Computed values

C15H13KN2OS2 [P-1] by HSE06 => calculated smallest direct gap 3.04 eV, calculated electronic band gap Eg with SOC included 3.01 eV
AlC [R-3m, rhombohedral] by r2SCAN+rVV10 => calculated smallest direct gap 1.19 eV
SrEuCu2S2F2 [P4mm] by HSE06 => calculated smallest direct gap 2.30 eV
Ba3NbO6 [P1, triclinic] by HSE06 => calculated smallest direct gap 2.41 eV